Calculated properties

A substitutional Mg impurity at the Y site (Mg_Y) in Y2OS2 [P21/c, #14] (4e Wyckoff site, (x, y, z) = (0.08, 0.14, 0.32)) was studied in r2SCAN with HSE06 band edges (remark: further charges may be stable), where its unpaired electrons (charge 0) equals 1 and its unpaired electrons (charge -1) equals 0.00.